Computed values

Q: What does r2SCAN+rVV10 give for C16H18BrNO4 in P21, monoclinic?
A: The formation energy from the elements is -0.2 eV atom⁻¹.

Task: estimate the r2SCAN meta-GGA result for Mg2Rh5InB2 (magnesium rhodium indium boride) in P4/mbm, tetragonal.
Answer: formation energy from the elements -0.6 eV atom⁻¹

Q: What does r2SCAN meta-GGA give for Ca7Mg2Te4Se5 in P-3m1, trigonal?
A: The formation energy from the elements is -1.9 eV atom⁻¹.

Task: estimate the r2SCAN meta-GGA result for AcNi2Ge (actinium nickel germanide) in R-3m, rhombohedral.
Answer: formation energy from the elements -0.5 eV atom⁻¹